Calculated properties

Calculations on LaYCu2O2Se2(112) in Pmma (slab: large) with the study of adsorption in HSE06+D4 (starting from r2SCAN's structures) yield a HSE06-D4 adsorption energy of CO of -0.60 eV.